* Pd$_{5}$Ge in C2/m: r²SCAN reflectance at 450 nm 56 %, reflectance at 550 nm 63 %, reflectance at 633 nm 65 %, reflectance at 650 nm 66 %
* Y$_{2}$Co$_{3}$Ru in P6$_{3}$/mmc: r²SCAN reflectance at 450 nm 60 %, reflectance at 550 nm 57 %, reflectance at 633 nm 58 %, reflectance at 650 nm 58 %
* InGa in Pmmn: r²SCAN reflectance at 450 nm 90 %, reflectance at 550 nm 90 %, reflectance at 633 nm 91 %, reflectance at 650 nm 91 %
* CaLaY$_{2}$ in R3m: r²SCAN reflectance at 450 nm 60 %, reflectance at 550 nm 58 %, reflectance at 633 nm 57 %, reflectance at 650 nm 58 %
* Sc$_{3}$RuGa$_{3}$ in C2/m: r²SCAN reflectance at 450 nm 46 %, reflectance at 550 nm 51 %, reflectance at 633 nm 54 %, reflectance at 650 nm 54 %
* Ni2Ru2Rh in C2/m: r²SCAN reflectance at 450 nm 75 %, reflectance at 550 nm 77 %, reflectance at 633 nm 78 %, reflectance at 650 nm 79 %
* BaPt$_{3}$As in Cmcm: r²SCAN reflectance at 450 nm 50 %, reflectance at 550 nm 46 %, reflectance at 633 nm 47 %, reflectance at 650 nm 48 %
* Hf2ZrAs in Cmcm: r²SCAN reflectance at 450 nm 47 %, reflectance at 550 nm 53 %, reflectance at 633 nm 55 %, reflectance at 650 nm 55 %
* CaAuGa in Pnma: r²SCAN reflectance at 450 nm 58 %, reflectance at 550 nm 54 %, reflectance at 633 nm 50 %, reflectance at 650 nm 51 %
* La$_{3}$Mg$_{3}$Ir$_{2}$Au in P-62m: r²SCAN reflectance at 450 nm 54 %, reflectance at 550 nm 55 %, reflectance at 633 nm 58 %, reflectance at 650 nm 59 %
* Ti$_{2}$MoNi in P4/mmm: r²SCAN reflectance at 450 nm 58 %, reflectance at 550 nm 66 %, reflectance at 633 nm 59 %, reflectance at 650 nm 58 %
* SrCaMg2Ni in P4/mmm: r²SCAN reflectance at 450 nm 49 %, reflectance at 550 nm 53 %, reflectance at 633 nm 52 %, reflectance at 650 nm 51 %
* MgPt in P4/mmm: r²SCAN reflectance at 450 nm 61 %, reflectance at 550 nm 61 %, reflectance at 633 nm 64 %, reflectance at 650 nm 64 %
* LaCuAuGa$_{2}$ in Imm2: r²SCAN reflectance at 450 nm 50 %, reflectance at 550 nm 58 %, reflectance at 633 nm 61 %, reflectance at 650 nm 63 %
* VNiIr$_{6}$ in Fmmm: r²SCAN reflectance at 450 nm 72 %, reflectance at 550 nm 73 %, reflectance at 633 nm 74 %, reflectance at 650 nm 74 %
* B2 YbRh: r²SCAN reflectance at 450 nm 44 %, reflectance at 550 nm 50 %, reflectance at 633 nm 57 %, reflectance at 650 nm 59 %
* Hf2CuP in P21/m: r²SCAN reflectance at 450 nm 42 %, reflectance at 550 nm 41 %, reflectance at 633 nm 42 %, reflectance at 650 nm 43 %
* ZrPt$_{2}$ in I4/mmm: r²SCAN reflectance at 450 nm 45 %, reflectance at 550 nm 42 %, reflectance at 633 nm 42 %, reflectance at 650 nm 43 %
* Sc$_{4}$RuPt$_{3}$ in P4/mmm: r²SCAN reflectance at 450 nm 33 %, reflectance at 550 nm 44 %, reflectance at 633 nm 60 %, reflectance at 650 nm 63 %
* Zr$_{3}$RhAu$_{2}$Al$_{3}$ in P-62m: r²SCAN reflectance at 450 nm 52 %, reflectance at 550 nm 48 %, reflectance at 633 nm 51 %, reflectance at 650 nm 52 %
* Ho5Ni2Sb in I4/mcm: r²SCAN reflectance at 450 nm 44 %, reflectance at 550 nm 52 %, reflectance at 633 nm 54 %, reflectance at 650 nm 53 %
* Sr$_{2}$Pd$_{3}$Zn in P6$_{3}$/mmc: r²SCAN reflectance at 450 nm 48 %, reflectance at 550 nm 51 %, reflectance at 633 nm 52 %, reflectance at 650 nm 53 %
* Y$_{2}$NiAs$_{2}$ in P6$_{3}$/mmc: r²SCAN reflectance at 450 nm 37 %, reflectance at 550 nm 41 %, reflectance at 633 nm 42 %, reflectance at 650 nm 40 %
* Sc$_{8}$Ni$_{2}$Ru in C2/m: r²SCAN reflectance at 450 nm 48 %, reflectance at 550 nm 47 %, reflectance at 633 nm 50 %, reflectance at 650 nm 50 %